r²SCAN predicts that Cs₂CaZnF₆ in P3̄m1 has an electron effective mass m_n* (density of states) of 0.53 m_0, a 300 K effective density of conduction-band states N_C of 9.7e+18 cm^-3, a CB1–CB2 separation of 2.05 eV, a hole effective mass of 27 m_0, a DOS effective mass m*_DOS (holes) of 32 m_0 and a N_V (300 K) of 4.6e+21 cm^-3.

r2SCAN+U predicts that SrMnO3 in C2/c has an electron effective mass m_n* (density of states) of 3.8 m_0, a 300 K effective density of conduction-band states N_C of 1.9e+20 cm^-3, a separation between the lowest conduction band and the next one of the same spin of 0.00 eV, a hole effective mass of 3.4 m_0, a DOS effective mass m*_DOS (holes) of 4.4 m_0 and a N_V (300 K) of 2.3e+20 cm^-3.

r²SCAN gives calcium selenate in Cmcm an electron effective mass m_n* (density of states) of 0.60 m_0, a 300 K effective density of conduction-band states N_C of 1.2e+19 cm^-3, a CB1–CB2 separation of 0.98 eV, a hole effective mass of 3.6 m_0, a DOS effective mass m*_DOS (holes) of 5.1 m_0 and a N_V (300 K) of 2.9e+20 cm^-3.

r²SCAN gives Cu3F8 in P21/c an electron effective mass m_n* (density of states) of 6.7 m_0, a 300 K effective density of conduction-band states N_C of 4.4e+20 cm^-3, a separation between the lowest conduction band and the next one of the same spin of 0.00 eV, a ΔE from CBM to opposite-spin CBM of 1.30 eV, a hole effective mass of 29 m_0 and a DOS effective mass m*_DOS (holes) of 17 m_0.

r²SCAN predicts that trigonal kalsilite (KAlSiO₄) has an electron effective mass m_n* (density of states) of 0.50 m_0, a 300 K effective density of conduction-band states N_C of 8.9e+18 cm^-3, a CB1–CB2 separation of 1.93 eV, a hole effective mass of 2.8 m_0, a DOS effective mass m*_DOS (holes) of 5.8 m_0 and a N_V (300 K) of 3.5e+20 cm^-3.

r²SCAN gives Al2O3 in P21/m an electron effective mass m_n* (density of states) of 0.49 m_0, a 300 K effective density of conduction-band states N_C of 8.7e+18 cm^-3, a CB1–CB2 separation of 0.83 eV, a hole effective mass of 16 m_0, a DOS effective mass m*_DOS (holes) of 14 m_0 and a N_V (300 K) of 1.4e+21 cm^-3.

r²SCAN gives KCuF5 in Immm an electron effective mass m_n* (density of states) of 4.8 m_0, a 300 K effective density of conduction-band states N_C of 2.6e+20 cm^-3, a separation between the lowest conduction band and the next one of the same spin of 0.49 eV, a hole effective mass of 0.61 m_0, a DOS effective mass m*_DOS (holes) of 3.9 m_0 and a N_V (300 K) of 1.9e+20 cm^-3.

r²SCAN predicts that Na₂MgZn₂Se₄ in C2/m has an electron effective mass m_n* (density of states) of 0.21 m_0, a 300 K effective density of conduction-band states N_C of 2.4e+18 cm^-3, a CB1–CB2 separation of 0.62 eV, a hole effective mass of 0.82 m_0, a DOS effective mass m*_DOS (holes) of 3.3 m_0 and a N_V (300 K) of 1.5e+20 cm^-3.

r2SCAN+rVV10 predicts that Ra2PoBr2 in P-3m1 has an electron effective mass m_n* (density of states) of 0.24 m_0, a 300 K effective density of conduction-band states N_C of 2.9e+18 cm^-3, a CB1–CB2 separation of 0.99 eV, a hole effective mass of 2.6 m_0, a DOS effective mass m*_DOS (holes) of 6.5 m_0 and a N_V (300 K) of 4.2e+20 cm^-3.

r2SCAN+rVV10 gives NaScSn₂Cl₈ in P2/m an electron effective mass m_n* (density of states) of 2.6 m_0, a 300 K effective density of conduction-band states N_C of 1.1e+20 cm^-3, a CB1–CB2 separation of 0.14 eV, a hole effective mass of 1.3 m_0, a DOS effective mass m*_DOS (holes) of 1.8 m_0 and a N_V (300 K) of 5.9e+19 cm^-3.

r2SCAN+rVV10 predicts that CsSb₂S₄ in P1̄ has an electron effective mass m_n* (density of states) of 0.96 m_0, a 300 K effective density of conduction-band states N_C of 2.4e+19 cm^-3, a CB1–CB2 separation of 0.38 eV, a hole effective mass of 1.3 m_0, a DOS effective mass m*_DOS (holes) of 1.5 m_0 and a N_V (300 K) of 4.7e+19 cm^-3.

r²SCAN gives KRa₂IO₆ in Fm3̄m an electron effective mass m_n* (density of states) of 0.47 m_0, a 300 K effective density of conduction-band states N_C of 8.1e+18 cm^-3, a CB1–CB2 separation of 2.00 eV, a hole effective mass of 3.9 m_0, a DOS effective mass m*_DOS (holes) of 14 m_0 and a N_V (300 K) of 1.3e+21 cm^-3.

r2SCAN+rVV10 gives C₁₅H₁₃FN₂O₃ in P1̄ an electron effective mass m_n* (density of states) of 9.6 m_0, a 300 K effective density of conduction-band states N_C of 7.5e+20 cm^-3, a CB1–CB2 separation of 0.05 eV, a hole effective mass of 34 m_0, a DOS effective mass m*_DOS (holes) of 11 m_0 and a N_V (300 K) of 9.4e+20 cm^-3.

r2SCAN+rVV10 predicts that SrAgSeBr in R3̄m has an electron effective mass m_n* (density of states) of 0.33 m_0, a 300 K effective density of conduction-band states N_C of 4.8e+18 cm^-3, a CB1–CB2 separation of 0.83 eV, a hole effective mass of 2.3 m_0, a DOS effective mass m*_DOS (holes) of 4.0 m_0 and a N_V (300 K) of 2e+20 cm^-3.

r2SCAN+U predicts that BaNiCo₂F₈ in P1̄ has an electron effective mass m_n* (density of states) of 2.1 m_0, a 300 K effective density of conduction-band states N_C of 7.8e+19 cm^-3, a separation between the lowest conduction band and the next one of the same spin of 0.13 eV, a DOS effective mass m*_DOS (holes) of 18 m_0, a N_V (300 K) of 2e+21 cm^-3 and a splitting between the top valence band and the next same-spin band of 0.00 eV.

r2SCAN+U predicts that Li₄Fe₂O₅ in Cmmm has an electron effective mass m_n* (density of states) of 16 m_0, a 300 K effective density of conduction-band states N_C of 1.6e+21 cm^-3, a separation between the lowest conduction band and the next one of the same spin of 0.08 eV, a hole effective mass of 0.79 m_0, a DOS effective mass m*_DOS (holes) of 2.7 m_0 and a N_V (300 K) of 1.1e+20 cm^-3.

r2SCAN+U+rVV10 predicts that Na₄MnCl₆F in I4̄m2 has an electron effective mass m_n* (density of states) of 3.0 m_0, a 300 K effective density of conduction-band states N_C of 1.3e+20 cm^-3, a separation between the lowest conduction band and the next one of the same spin of 2.82 eV, a hole effective mass of 39 m_0, a DOS effective mass m*_DOS (holes) of 13 m_0 and a N_V (300 K) of 1.1e+21 cm^-3.

r2SCAN+rVV10 gives La₂YIn₃Te₆ in C2/m an electron effective mass m_n* (density of states) of 1.9 m_0, a 300 K effective density of conduction-band states N_C of 6.6e+19 cm^-3, a CB1–CB2 separation of 0.16 eV, a hole effective mass of 0.21 m_0, a DOS effective mass m*_DOS (holes) of 0.20 m_0 and a N_V (300 K) of 2.3e+18 cm^-3.

r²SCAN gives Zn₂O(SO₄) in C2/m an electron effective mass m_n* (density of states) of 0.44 m_0, a 300 K effective density of conduction-band states N_C of 7.2e+18 cm^-3, a CB1–CB2 separation of 2.63 eV, a hole effective mass of 2.3 m_0, a DOS effective mass m*_DOS (holes) of 3.5 m_0 and a N_V (300 K) of 1.7e+20 cm^-3.

r2SCAN+rVV10 gives Rb₅AmO₄ in Pmmn an electron effective mass m_n* (density of states) of 0.61 m_0, a 300 K effective density of conduction-band states N_C of 1.2e+19 cm^-3, a separation between the lowest conduction band and the next one of the same spin of 0.25 eV, a DOS effective mass m*_DOS (holes) of 22 m_0, a N_V (300 K) of 2.6e+21 cm^-3 and a splitting between the top valence band and the next same-spin band of 0.00 eV.

r2SCAN+rVV10 predicts that KBe₂ScCl₈ in R3̄ has an electron effective mass m_n* (density of states) of 15 m_0, a 300 K effective density of conduction-band states N_C of 1.4e+21 cm^-3, a CB1–CB2 separation of 0.00 eV, a hole effective mass of 5.1 m_0, a DOS effective mass m*_DOS (holes) of 9.4 m_0 and a N_V (300 K) of 7.2e+20 cm^-3.

r2SCAN+rVV10 predicts that SrGeAs₂ in I4̄2d has an electron effective mass m_n* (density of states) of 0.95 m_0, a 300 K effective density of conduction-band states N_C of 2.3e+19 cm^-3, a CB1–CB2 separation of 0.47 eV, a hole effective mass of 0.26 m_0, a DOS effective mass m*_DOS (holes) of 0.30 m_0 and a N_V (300 K) of 4.2e+18 cm^-3.

r2SCAN+rVV10 predicts that Ba₄ZrAs₄ in P4₂/nmc has an electron effective mass m_n* (density of states) of 0.99 m_0, a 300 K effective density of conduction-band states N_C of 2.5e+19 cm^-3, a CB1–CB2 separation of 0.06 eV, a hole effective mass of 0.83 m_0, a DOS effective mass m*_DOS (holes) of 1.4 m_0 and a N_V (300 K) of 4.4e+19 cm^-3.

r2SCAN+rVV10 predicts that HgAl₂Br₈ in C2/m has an electron effective mass m_n* (density of states) of 1.0 m_0, a 300 K effective density of conduction-band states N_C of 2.6e+19 cm^-3, a CB1–CB2 separation of 2.34 eV, a hole effective mass of 3.1 m_0, a DOS effective mass m*_DOS (holes) of 3.0 m_0 and a N_V (300 K) of 1.3e+20 cm^-3.